Q: What does r²SCAN give for Na2CdSiO4 (space group #31)?
A: The high-frequency dielectric constant ε_∞ (r2SCAN) is 2.78.

Task: estimate the r²SCAN+U result for TbMnWO6 (space group #1).
Answer: mass per unit volume 7.37 g cm⁻³ and decomposition energy ΔE_d (compound minus competing phases) 41 meV/atom